Calculated properties

formula  symmetry  case  method  remark  result
PdMoTiZr  F-43m  -  r²SCAN  -  unscreened plasma energy of the conduction electrons 3.47 eV; lowest plasmon energy 12.91 eV; −Re(ε)/Im(ε) at a wavelength of 633 nm 0.19; total solar absorptance of an opaque surface 35 %; T_vis of a 10 nm film 19 %; average imaginary part of the interband relative permittivity (800–2500 nm) 63
CO2  R-3c  at 3 GPa  r²SCAN+rVV10  -  computed Eg (direct) 7.472 eV
FeNi2ZnN  P4/mmm  -  HSE  doubtful: the cells may be in different spin or electronic states, so their differences needn't come from the stated change  lowest q = 0 optical phonon frequency ν_opt (minus sign if imaginary) 129.2 cm^-1
NbRu2Zn  P4/mmm  -  r²SCAN  -  reflectivity at 450 nm 61 %; reflectivity at 550 nm 61 %; reflectivity at 633 nm 55 %; reflectivity at 650 nm 55 %
SnZnNd  P63/mmc  -  r²SCAN  -  electronic density of states at the Fermi level N(EF) 0.18 per eV per atom
Sn4CuAuPd2  P-31m  -  r²SCAN+SOC  -  heat of formation -0.3 eV atom⁻¹
AlIr2Sr2Si  P4mm  biaxial ε∥ = -1.5%, (001) plane  SCAN  -  V/N 23 A^3/atom
Au6MgSc  C2/m  -  r²SCAN  -  perceptual lightness L* 82; CIE a* 0.00; color parameter b* 6; CIE 1976 a,b chroma 6